Simulation summary

BGGS (P1) by DFT-r2SCAN -> powder d 12.9 pm/V, largest d with pump and harmonic polarised alike 19.8 pm/V, Miller ratio 0.164 pm/V
Li2TeO4 (P4122) by DFT-r2SCAN -> powder d 0.00 pm/V, largest d with pump and harmonic polarised alike 0.00 pm/V
zinc titanium nitride (I-42d) by DFT-r2SCAN -> powder d 39.2 pm/V, largest d with pump and harmonic polarised alike 53.5 pm/V, Miller ratio 0.149 pm/V